| Compound | Space group | Functional | Result |
|---|---|---|---|
| CsBaPO4 | P21/m | r²SCAN shifted to the HSE06 gap | refractive index n_b at 589 nm 1.62; n at 589 nm along the indicatrix axis 32° from the crystallographic c axis 1.63; refractive index n at 19° from [100] (λ = 589 nm) 1.64 |
| Y2IrPdAl4 | Amm2 | r²SCAN | color coordinate L* 78; CIE 1976 a* coordinate 0.00; CIELAB b* 7; chroma C* 7 |